Cu3NiO14V4 [P1] by HSEsol (remark: another spin order may be lower) => net moment per formula unit 5.00 μB